Within r²SCAN+rVV10 with HSE06 band edges, I-42m Cu2ZnSiTe4(001) on Pnma LaAsTe(101) is found to have a conduction band lineup (Cu2ZnSiTe4 measured from LaAsTe) of 0.40 eV.
Within r²SCAN+rVV10, I-42d CuAlTe2(110) on F-43m CdSe(110) (remark: this method missed its lab check) is found to have a conduction band lineup (CuAlTe2 measured from CdSe) of 1.78 eV.